SrVMoO6 (P1) by r2SCAN+U → constant-volume heat capacity at 50 K 31.5 J/(mol K), constant-volume heat capacity at 100 K 74.7 J/(mol K), constant-volume heat capacity at 200 K 134.1 J/(mol K), constant-volume heat capacity at 298 K 168.3 J/(mol K), constant-volume heat capacity at 600 K 206.1 J/(mol K), constant-volume heat capacity at 1000 K 217.8 J/(mol K)
Zr2Ti2Zn (C2/c) by r2SCAN → energy above the convex hull 54 meV per atom, crystal binding energy relative to isolated atoms 4.52 eV atom⁻¹, Fermi-level density of states 0.93 per eV per atom, unenhanced Sommerfeld coefficient γ 10.95 mJ/(mol K²), D_calc 6.04 g cm⁻³
NdZn5 (P6/mmm) by r2SCAN → constant-volume heat capacity at 50 K 58.8 J/(mol K), constant-volume heat capacity at 100 K 111.0 J/(mol K), constant-volume heat capacity at 200 K 138.0 J/(mol K), constant-volume heat capacity at 298 K 144.0 J/(mol K), constant-volume heat capacity at 600 K 148.2 J/(mol K), constant-volume heat capacity at 1000 K 149.4 J/(mol K)
RuPtNi3Al5 (P4mm) by PBEsol+DMFT → electronic specific heat coefficient 9.24 mJ/(mol K²)
ZrCu4Ag (F-43m) by r2SCAN → energy above the convex hull 0.0 meV per atom, crystal binding energy relative to isolated atoms 4.18 eV atom⁻¹, Fermi-level density of states 0.61 per eV per atom, unenhanced Sommerfeld coefficient γ 8.70 mJ/(mol K²), D_calc 9.03 g cm⁻³
HfTa3C4 (Pm-3m) by a learned potential, quasi-harmonic to first order, at constant pressure, without any electrons' part, on a structure that the potential relaxed and DFT didn't → constant-pressure heat capacity at 300 K from a machine-learning potential 148.0 J/(mol K)
Ti2WPt3 (P3m1), under 12 GPa pressure by PBEsol+DMFT → electronic specific heat coefficient 21.480 mJ/(mol K²)
Ti3In (Pm-3m) by PBEsol+DMFT → electronic specific heat coefficient 12.220 mJ/(mol K²)
Nb3Te (Pm-3n) by r2SCAN, harmonic, at constant volume → constant-volume heat capacity at 298 K (r2SCAN, harmonic approximation) 94.0 J/(mol K)
MgHfPt2 (Fm-3m) by r2SCAN → min. optical phonon freq. at Γ (imag. as negative) 73.47 cm-1, mean linear expansion coefficient α at 300 K 10.18 ×10⁻⁶ K⁻¹, macroscopic Grüneisen parameter at 300 K 2.226, CP(T = 300 K) 98.52 J/(mol K), entropy at 298.15 K 167.48 J/(mol K)
SrSc2SiO6 (P21/c) by PET-MAD, harmonic, on a structure that the potential relaxed and DFT didn't → upper edge divided by lower edge of the lowest-frequency gap in the phonon spectrum computed with a machine-learning force field (1 without a gap) 1.07, ZPE (MLIP) 74.1 meV per atom, MLIP vibrational entropy S_vib at 298 K 179 J/(mol K)
mackinawite (FeS) by r2SCAN+rVV10 → vibrational entropy S_vib at T = 50 K 5.4 J/(mol K), vibrational entropy S_vib at T = 100 K 16.2 J/(mol K), vibrational entropy S_vib at T = 200 K 38.0 J/(mol K), vibrational entropy S_vib at T = 298 K 54.6 J/(mol K), vibrational entropy S_vib at T = 600 K 87.4 J/(mol K), vibrational entropy S_vib at T = 1000 K 112.4 J/(mol K) [lab value: FeS (pyrrhotite): standard entropy = 60.33 J/(mol K) (298.15 K)]
Sc2TiGaO (P4/mmm) by PBEsol+DMFT → electronic specific heat coefficient 14.500 mJ/(mol K²)
1T-VSe2 by PBEsol+DMFT → electronic specific heat coefficient 12.288 mJ/(mol K²)
Sc5Mo (Cm) by r2SCAN → energy above the convex hull 116 meV per atom, crystal binding energy relative to isolated atoms 4.18 eV atom⁻¹, Fermi-level density of states 0.70 per eV per atom, unenhanced Sommerfeld coefficient γ 9.84 mJ/(mol K²), D_calc 3.88 g cm⁻³
FeGaIrO6 (P-31c) by r2SCAN+U → vibrational entropy S_vib at T = 50 K 7.2 J/(mol K), vibrational entropy S_vib at T = 100 K 32.4 J/(mol K), vibrational entropy S_vib at T = 200 K 96.3 J/(mol K), vibrational entropy S_vib at T = 298 K 155.7 J/(mol K), vibrational entropy S_vib at T = 600 K 288.0 J/(mol K), vibrational entropy S_vib at T = 1000 K 396.9 J/(mol K)